Calculated properties

Within GGA-PBE, intermetallic Ti2NiCu (P21/m, No. 11) is found to have a bulk modulus of 126 GPa.

Within GGA-PBE, intermetallic LuIr3 (Pm-3m, No. 221) is found to have a bulk modulus of 226 GPa.